Simulation summary

Within DFT (PBEsol), pyrite-type CdS2 (Pa-3, No. 205) is found to have a unit cell volume (Z = 4) of 248.4 Å³ and a volume per atom of 20.70 Å³.
Within HSE06 hybrid DFT, tetragonal Bi1 Cu4 (I4/m, No. 87) is found to have a unit cell volume (Z = 2) of 153.3 Å³ and a volume per atom of 15.33 Å³.
Within DFT (PBE), cubic CsPbCl3 is found to have a unit cell volume (5 atoms) of 188.9 Å³ and a volume per atom of 37.78 Å³.
Within rVV10, L12 FeCu3 (remark: not the ground state) is found to have a unit cell volume (Z = 1) of 49.08 Å³ and a volume per atom of 12.27 Å³.
Within r2SCAN meta-GGA, tetragonal Ga3 Ru1 Sc4 (P4/mmm, No. 123) is found to have a unit cell volume (8 atoms) of 144.7 Å³ and a volume per atom of 18.09 Å³.
Within HSE03, monoclinic In5 N2 P1 Sb2 (Cm, No. 8) is found to have a unit cell volume of 476.5 Å³ and a number of atoms in the cell of 20.
monoclinic Cu1 O6 Pt1 Sr3 (C2/c, No. 15) was studied in PET-OMat-S (machine-learned potential), where its unit cell volume equals 629.9 Å³, its number of atoms in the cell equals 44 and its volume per atom equals 14.32 Å³.
Within r2SCAN meta-GGA, Mg4SSe3 (Pm-3m) is found to have a unit cell volume (8 atoms) of 157.5 Å³ and a volume per atom of 19.69 Å³.
Within r2SCAN meta-GGA, NaLaO2 (I41/amd) is found to have a unit cell volume (Z = 4) of 262.2 Å³ and a volume per atom of 16.39 Å³.
rhombohedral Cl1 Li4 N1 (R-3m, No. 166) was studied in r2SCAN meta-GGA, where its unit cell volume (hexagonal axes, Z = 3) equals 224.3 Å³.
Within rev-vdW-DF2, orthorhombic B1 F2 Li1 O1 (C222_1, No. 20) is found to have a unit cell volume (20 atoms) of 179.2 Å³.
monoclinic Ni7 Sb2 (C2/m, No. 12) was studied in r2SCAN meta-GGA, where its unit cell volume equals 221.6 Å³, its number of formula units Z equals 2 and its volume per atom equals 12.31 Å³.